DFT results

La3LuS4 [Cmmm] by GGA-PBEsol => cell volume V 368.0 Å³, number of formula units Z 2
YZnAl [No. 189] by GGA-PBEsol => unit cell volume (Z = 3) 176.5 Å³
SrPdBr6 [No. 148] by PET-OMat-S (machine-learned potential) => unit cell volume (hexagonal axes, Z = 3) 764.9 Å³
SbTe [No. 139] by PET-OMat-S (machine-learned potential) => volume of the conventional unit cell 263.0 Å³, number of formula units Z 4